DFT results

compound & symmetry & system & method & remark & result \\
\hline
HfZrAuN & Cmcm, No. 63 & - & DFT-r2SCAN & - & electronic density of states N(E_F) with SO coupling 0.25 per eV per atom \\
orthorhombic SiAs2 & Pbam, No. 55 & electrons & r2SCAN + SOC & - & largest ratio of power factor to scattering time at 300 K with a thermopower of at least 100 μV/K in magnitude 12 ×10¹⁰ W/(m K² s) \\
HfZrO4 & Pc, No. 7 & complex of a W-on-Hf substitution and an Al-on-Hf substitution, alloy in an ordered configuration & DFT-HSE06 & some electrons of Al_Hf–W_Hf(-4) may be the host's own; Al_Hf–W_Hf(-4) may not be converged & (2-/4-) thermodynamic transition level above the valence band edge 5.15 eV; (2-/4-) thermodynamic transition level below the conduction band edge 0.43 eV \\
C54 TiSi2 & - & - & SCAN+rVV10 & - & D(E) averaged from about 0.4 eV below to about 0.4 eV above E_F 0.342 states/eV per atom \\
Mg2Hg2CdSe5 & I-4m2, No. 119 & - & DD-r2SCANH with spin-orbit coupling & - & smallest vertical gap relative to the band gap E_g, both from DD-r2SCANH 0.00 eV \\
C8H10O4 & P-1, No. 2 & - & r2SCAN+rVV10 & - & number of electrons in occupied 2p states per C atom 2.6; occupied C 2p band center relative to the valence band maximum -4.62 eV; number of electrons in occupied 1s states per H atom 0.7; occupied H 1s band center relative to the valence band maximum -4.86 eV; number of electrons in occupied 2p states per O atom 4.4; occupied O 2p band center relative to the valence band maximum -3.35 eV \\
C14H4S12 & P-1 & - & r2SCAN+rVV10 & - & ⟨q_Bader⟩(C) -0.25 e; ⟨q_Bader⟩(H) 0.12 e; ⟨q_Bader⟩(S) 0.25 e \\
Cd2SnGeP2As2 & C2, No. 5 & - & vdW-DF-C09 & - & atomic volume 25.7 Å³/atom \\